Compound  Space group  Theory  Result
ScTi₅Te₂  P-4m2  PBE  cell volume (Z = 1) 146.7 Å³
AuCu₂Sn  Amm2  PET-OMat-S (machine-learned potential)  volume of the unit cell 263.4 Å³; number of formula units Z 4
Ca₃LaPd₄  Amm2  r2SCAN  unit-cell volume 381.6 Å³; number of formula units Z 2; volume per atom 23.85 Å³
CuH2  P42/mnm  PBE  unit cell volume (Z = 2) 52.30 Å³
Ga4Al4AsPSb6  Cm  PBEsol  volume of the conventional unit cell 868.0 Å³; number of formula units Z 2
La₂Co₃NiAs₄  P-4m2  r2SCAN  volume of the conventional unit cell (10 atoms) 168.1 Å³
SrPd₂H₂  P6/mmm  r2SCAN  unit cell volume (Z = 1) 71.00 Å³; volume per atom 14.20 Å³
CsAg₂VO₄  I-42m  r2SCAN  unit-cell volume (Z = 2) 267.0 Å³